Simulation summary

Formula & Symmetry & System & Functional & Mean electron effective mass [m_e] \\
\hline
orthorhombic SnBrI & Pnma & - & LAK & 0.47 \\
monoclinic AgNpO2(SeO3) & P2_1/c & - & r²SCAN & 38.00 \\
orthorhombic Ge4Se9 & Pca2_1 & - & r2SCAN+rVV10 & 0.87 \\
C14H20Br2O2 & P21/c & - & r2SCAN+rVV10 & 5.40 \\
tetragonal ZrO2 & - & sheared by +2.25% between the [100] and [001] axes & GGA-PBEsol & 0.75 \\
Cs2AgBiBr6 double perovskite & - & at a pressure of 4 GPa & LDA & 0.26 \\
monoclinic InAl5As5Sb & Cm & - & GGA-PBEsol & 0.10 \\
triclinic Sr2Li2BiSbTe6 & P-1 & 2:2 superlattice & r²SCAN & 0.21 \\
monoclinic RbPCl4 & C2/m & - & r2SCAN+rVV10 & 1.80 \\
rhombohedral CaRuO3 & R-3 & - & r²SCAN & 16.00 \\
trigonal K3SrMg2Cl9 & P-3m1 & - & r2SCAN+rVV10 & 0.46 \\
LiBrO4·3H2O & P63mc & - & r2SCAN+rVV10 & 0.94 \\
trigonal CsYTe2 & P-3m1 & - & WC+SOC & 0.48 \\
monoclinic LaGaOSeS & P2_1/m & - & GGA-PBEsol & 0.69 \\
orthorhombic Ba2InCrTe5 & Cmc2_1 & - & r2SCAN+rVV10 & 0.75 \\
rhombohedral ordered Cs0.5K0.5BF4 & R-3m & - & r²SCAN & 0.57 \\
Cu2Ga2Te3S & C2 & - & r2SCAN+rVV10 & 0.13 \\
rhombohedral Gd6PoO12 & R-3 & - & r²SCAN & 1.30 \\
monoclinic CaIn2I4 & C2/m & - & r2SCAN+rVV10 & 1.10 \\
tetragonal ordered Sn0.25Ge0.5Si0.25Se2 & P-4 & - & LMBJ & 0.85 \\
rhombohedral HgGa4P4Se & R3m & - & r2SCAN+D3(BJ) & 0.12 \\
monoclinic C6H8NO3P & P2_1 & - & r2SCAN+rVV10 & 3.00 \\
hexagonal SnCdSeTe & P6_3mc & at the lattice parameters of SnZnSeTe & r2SCAN+rVV10 & 0.41 \\
Li2GeSiS4 & Pmn21 & - & r²SCAN & 0.50 \\